formula, space group, case, theory, calculated band gap Eg [eV]
orthorhombic NiTi4Si4, Pnma, -, HSE06 hybrid DFT, 0.0
monoclinic Mn5SrCl12, C2/m, -, HSE06 hybrid DFT, 4.7
GdVxFe1−xO3 (x = 0.25), Pnma, random solid solution, HSE06 hybrid DFT, 2.3
rhombohedral Au3VY2, R-3m, -, HSE06 hybrid DFT, 0.0